Computed values

Crystal & Symmetry & Functional & Isochoric molar heat capacity at 50 K [J/(mol K)] & Isochoric molar heat capacity at 100 K [J/(mol K)] & Isochoric molar heat capacity at 200 K [J/(mol K)] & Isochoric molar heat capacity at 298 K [J/(mol K)] & Isochoric molar heat capacity at 600 K [J/(mol K)] & Isochoric molar heat capacity at 1000 K [J/(mol K)] \\
\hline
Rh$_2$Ta & Pnma, No. 62 & r²SCAN & 24.0 & 52.2 & 67.8 & 71.7 & 74.1 & 74.4 \\